At the r²SCAN+D4 level, P4N4Cl8 (I-42m) shows a field gradient Vzz at Cl of 28.82 10²¹ V/m², an asymmetry η of the gradient at Cl of 0.07, a quadrupole resonance frequency of ³⁵Cl of 28.49 MHz and a quadrupole coupling of ³⁵Cl of 56.94 MHz.